Computed values

r2SCAN run on bct Si in I4/mmm, No. 139 finished: unit cell volume = 169.8 Å³, number of atoms in the cell = 8
r2SCAN run on CdAl3SnAs5 in P1 finished: unit cell volume (10 atoms) = 248.3 Å³
rVV10 run on Hf2NbSe3Te3 in P1, No. 1 finished: unit cell volume (9 atoms) = 248.9 Å³
SevenNet-l3i5 (machine-learned potential) run on GeSiO4 in F-43m finished: unit cell volume = 459.5 Å³, number of formula units Z = 4